First-principles data

At the r2SCAN level, cubic PdSnGe (space group F-43m, no. 216) shows an E_hull of 124 meV/atom, a cohesive energy Ec of 3.96 eV/atom, a density of states at the Fermi level of 0.34 per eV per atom, a bare electronic specific heat coefficient γ of 2.43 mJ/(mol K²), a density of 8.06 g cm⁻³ and a formation energy with SOC of -0.208 eV/atom.
At the r2SCAN+rVV10 level, monoclinic NbMoSe5 (space group P21/m, no. 11) shows an E_hull of 61 meV/atom, a cohesive energy Ec of 4.47 eV/atom, a density of states at the Fermi level of 0.19 per eV per atom, a bare electronic specific heat coefficient γ of 3.08 mJ/(mol K²) and a density of 6.33 g cm⁻³.
At the r2SCAN level, tetragonal Ca2AgIn7 (space group P-4m2, no. 115) shows an E_hull of 64 meV/atom, a cohesive energy Ec of 2.69 eV/atom, a density of states at the Fermi level of 0.20 per eV per atom, a bare electronic specific heat coefficient γ of 4.8 mJ/(mol K²) and a density of 6.16 g cm⁻³.
At the r2SCAN level, tetragonal TiTa3Fe4 (space group P4/mmm, no. 123) shows an E_hull of 42 meV/atom, a cohesive energy Ec of 5.99 eV/atom, a density of states at the Fermi level of 0.56 per eV per atom, a bare electronic specific heat coefficient γ of 10.48 mJ/(mol K²), a density of 12 g cm⁻³ and a formation energy with SOC of -0.099 eV/atom.
According to r2SCAN+rVV10, trigonal KThPt2Sb2 (space group P-3m1, no. 164) has an E_hull of 5 meV/atom, a cohesive energy Ec of 5.13 eV/atom, a density of states at the Fermi level of 0.29 per eV per atom, a bare electronic specific heat coefficient γ of 4.08 mJ/(mol K²), a density of 9.14 g cm⁻³ and a formation energy with SOC of -0.933 eV/atom.
At the r2SCAN level, Sc2IrAuC (space group P4/mmm) shows an E_hull of 82 meV/atom, a cohesive energy Ec of 6.01 eV/atom, a density of states at the Fermi level of 0.26 per eV per atom, a bare electronic specific heat coefficient γ of 3.05 mJ/(mol K²), a density of 10.02 g cm⁻³ and a formation energy with SOC of -0.775 eV/atom.
At the r2SCAN+rVV10 level, monoclinic La6IrTe5 (space group C2/m, no. 12) shows an E_hull of 0.0 meV/atom, a cohesive energy Ec of 5.48 eV/atom, a density of states at the Fermi level of 0.58 per eV per atom, a bare electronic specific heat coefficient γ of 16.4 mJ/(mol K²), a density of 6.93 g cm⁻³ and a formation energy with SOC of -1.682 eV/atom.
At the r2SCAN level, monoclinic MgNi11 (space group C2/m, no. 12) shows an E_hull of 43 meV/atom, a cohesive energy Ec of 4.41 eV/atom, a density of states at the Fermi level of 0.96 per eV per atom, a bare electronic specific heat coefficient γ of 27.0 mJ/(mol K²) and a density of 8.53 g cm⁻³.
At the r2SCAN level, tetragonal Ni2PtGa (space group P4/mmm, no. 123) shows an E_hull of 0.0 meV/atom, a cohesive energy Ec of 4.85 eV/atom, a density of states at the Fermi level of 0.46 per eV per atom, a bare electronic specific heat coefficient γ of 4.32 mJ/(mol K²), a density of 12.7 g cm⁻³ and a formation energy with SOC of -0.383 eV/atom.
According to r2SCAN, orthorhombic YPO (space group Pnma, no. 62) has an E_hull of 90 meV/atom, a cohesive energy Ec of 5.95 eV/atom, a density of states at the Fermi level of 0.002 per eV per atom, a bare electronic specific heat coefficient γ of 0.012 mJ/(mol K²) and a density of 5.18 g cm⁻³.
At the r2SCAN+rVV10 level, SrMgBi2 (space group I4/mmm) shows an E_hull of 12 meV/atom, a cohesive energy Ec of 2.94 eV/atom, a density of states at the Fermi level of 0.20 per eV per atom, a bare electronic specific heat coefficient γ of 1.92 mJ/(mol K²), a density of 6.98 g cm⁻³ and a formation energy with SOC of -0.717 eV/atom.
According to r2SCAN+rVV10, monoclinic MnTe3 (space group P21/c, no. 14) has an E_hull of 56 meV/atom, a cohesive energy Ec of 2.99 eV/atom, a density of states at the Fermi level of 0.27 per eV per atom, a bare electronic specific heat coefficient γ of 2.56 mJ/(mol K²), a density of 6.18 g cm⁻³ and a formation energy with SOC of -0.251 eV/atom.